Computed values

Calculations on monoclinic Te4V5 (#12) with DFT (r2SCAN) yield a distance between nearest vanadium atoms of 2.65 Å and a minimum V–Te interatomic distance of 2.79 Å.